DFT results

According to r²SCAN, Ba2CN2Cl2 (C2/m, #12) has a cell volume V (14 atoms) of 349.0 Å³. At the r²SCAN level, behoite (Be(OH)2) shows a unit cell volume of 147.6 Å³, a number of formula units Z of 4 and a volume per atom of 7.380 Å³. At the MACE-MPA-0 (machine-learned potential) level, SrMgH4 (Cmc21, #36) shows a cell volume V of 299.7 Å³ and a number of atoms in the cell of 24. At the r²SCAN level, BiRhO3 (R3m, #160) shows a unit cell volume (hexagonal axes) of 197.0 Å³, a number of formula units Z of 3 and a volume per atom of 13.13 Å³. According to CHGNet 0.3.0 (machine-learned potential), Mg3CdO4 (Pm-3m, #221) has a unit cell volume of 87.78 Å³ and a number of formula units Z of 1. At the GGA-PBEsol level, Mo3WS6 (Pm) shows a volume of the unit cell of 159.5 Å³, a number of formula units Z of 1 and a volume per atom of 15.95 Å³. At the r2SCAN+D3(BJ) level, C10Br22 (P-1, #2) (remark: doubtful: the cells may differ in a second way, such as a distortion that only some of them made, so their differences needn't come from the stated change) shows a unit cell volume of 800.0 Å³ and a number of formula units Z of 1. According to PET-OMAD-S (machine-learned potential), SrSiSn3 (Fmm2) has a volume of the unit cell of 549.0 Å³ and a number of atoms in the cell of 20. According to GGA-PBEsol, Zr3HfO8 (Amm2, #38) has a volume of the conventional unit cell of 264.5 Å³ and a number of formula units Z of 2. At the r²SCAN level, BaZn(CO3)2 (P63/m, #176) shows a volume of the conventional unit cell of 249.2 Å³ and a number of atoms in the cell of 20. At the r2SCAN+U level, Pb2CuGaO4 (P21/c, #14) shows a unit cell volume of 494.7 Å³ and a number of formula units Z of 4. At the EAM (force field) level, TaMo6 (R-3m) shows a cell volume V (hexagonal axes) of 333.7 Å³, a number of atoms in the cell of 21 and a volume per atom of 15.89 Å³. At the r2SCAN+rVV10 level, HfNbSe2Te2 (P3m1, #156) shows a volume of the conventional unit cell of 157.1 Å³, a number of atoms in the cell of 6 and a volume per atom of 26.18 Å³. At the GGA-PBE level, Hg2Zn2S3Se (P3m1, #156) shows a unit-cell volume of 193.6 Å³ and a number of formula units Z of 1. According to MACE-MPA-0 (machine-learned potential), orthorhombic perovskite BaPbO3 has a unit-cell volume of 328.4 Å³, a number of formula units Z of 4 and a volume per atom of 16.42 Å³. At the GGA-PBE level, GeSiO4 (P21, #4) shows a volume of the conventional unit cell of 184.3 Å³, a number of formula units Z of 2 and a volume per atom of 15.36 Å³. According to vdW-DF2, Xe (Pm-3n, #223) has a cell volume of 527.4 Å³, a number of atoms in the cell of 8 and a volume per atom of 65.92 Å³. At the r²SCAN level, CsRbAl2S4 (C2) shows a volume of the unit cell (16 atoms) of 481.1 Å³. At the PW91 level, Sr2HfPbO6 (I4/m, #87) shows a cell volume V of 294.8 Å³ and a number of atoms in the cell of 20. According to SCAN, Mg2Si (Fm-3m, #225) has a unit cell volume of 251.9 Å³ and a number of formula units Z of 4. At the rVV10 level, InAl2SeS2 (C2/m) shows a unit cell volume (24 atoms) of 605.2 Å³. According to GGA-PBE, LuGaO3 (C2/m, #12) has a unit cell volume (Z = 4) of 250.9 Å³. According to GGA-PBEsol, W3Hg (Pm-3n) has a cell volume V of 130.5 Å³ and a number of formula units Z of 2. According to rVV10, 2H-WTe2 has a unit cell volume (Z = 2) of 160.9 Å³ and a volume per atom of 26.82 Å³. According to r²SCAN, Sr2Cu2Ga (C2/c, #15) has a unit cell volume (Z = 4) of 482.6 Å³ and a volume per atom of 24.13 Å³. At the MACE-MPA-0 (machine-learned potential) level, Co4GeSn (P-6m2) shows a cell volume of 76.26 Å³ and a number of formula units Z of 1. According to GGA-PBEsol, ZrGeO4 (I41md, #109) has a conventional cell volume of 267.0 Å³ and a number of formula units Z of 4. At the MACE-MPA-0 (machine-learned potential) level, Li2InGaSe4 (I-4, #82) shows a unit cell volume (16 atoms) of 408.9 Å³ and a volume per atom of 25.56 Å³. According to HSE, CuCo2O4 (I41/amd, #141) has a unit cell volume of 256.2 Å³ and a number of atoms in the cell of 28. At the r²SCAN level, PbAl2HfSe6 (R-3, #148) shows a conventional cell volume (hexagonal axes) of 801.3 Å³, a number of atoms in the cell of 30 and a volume per atom of 26.71 Å³. According to DFT-LDA, Cd2HgS2Se (Cm, #8) has a cell volume V of 301.3 Å³ and a number of formula units Z of 2. According to DFT-LDA, TiNb2CoCu6 (P4mm, #99) has a unit cell volume of 125.9 Å³ and a number of atoms in the cell of 10.